1. orthorhombic Br11Nb4Rb [Pmma]: r2SCAN+rVV10 conventional cell volume (32 atoms) 852.5 Å³
2. trigonal ordered AlSe0.75S0.25 [P3m1]: LDA conventional cell volume 186.2 Å³, number of atoms in the cell 8
3. pyrochlore Ca2O7Ta2: HSE conventional cell volume 1135 Å³, number of formula units Z 8, volume per atom 12.90 Å³
4. KBiP2S6 [P21]: r2SCAN+rVV10 conventional cell volume 478.4 Å³, number of formula units Z 2, volume per atom 23.92 Å³
5. RbKAgRhH6 [P3m1]: GGA-PBEsol conventional cell volume (10 atoms) 153.9 Å³, volume per atom 15.39 Å³
6. Ti5In11 [P4mm]: r²SCAN conventional cell volume 328.0 Å³, number of atoms in the cell 16
7. tetragonal Au3In [I4/mmm]: r²SCAN conventional cell volume (8 atoms) 147.0 Å³, volume per atom 18.37 Å³
8. orthorhombic Ru2TaW [Pmmm]: GGA-PBEsol conventional cell volume (Z = 1) 60.17 Å³
9. GeSb2Te4 [R-3m]: GGA-PBE conventional cell volume (hexagonal axes) 655.7 Å³, number of atoms in the cell 21
10. Ag2ZnCl4 [Fmm2]: SevenNet-0 (machine-learned potential) (remark: doubtful: it relaxed to a cell whose proportions differ from the given one's by over 8%) conventional cell volume 821.5 Å³, number of formula units Z 4
11. trigonal AlSi2Te6Tl [P312]: HSEsol conventional cell volume (10 atoms) 301.5 Å³
12. Ca2Pd3Sb4 [I4/mmm]: r²SCAN conventional cell volume (Z = 4) 845.6 Å³, volume per atom 23.49 Å³